Simulation summary

[HSEsol] GeSi₂Se₆ in C2/c: volume of the conventional unit cell = 925.2 Å³, number of atoms in the cell = 36, volume per atom = 25.70 Å³
[r2SCAN+rVV10] CaMgTe₂ in R3̄m: volume of the unit cell (hexagonal axes, 12 atoms) = 347.2 Å³
[MACE-MPA-0 (machine-learned potential)] Au3Mg in I4/mmm: unit cell volume = 142.8 Å³, number of formula units Z = 2
[DFT (r2SCAN)] Zr3Ti3Sn2Pb in P-62m: unit cell volume (9 atoms) = 189.9 Å³